Calculated properties

Within PET-OMat-S (machine-learned potential), Ir2 Ni2 Rh3 (P-1, no. 2) is found to have a cell volume V (Z = 1) of 93.41 Å³.

Within PBEsol, Cl3 P1 Y2 (P4/mmm, no. 123) is found to have a unit cell volume of 155.9 Å³ and a number of formula units Z of 1.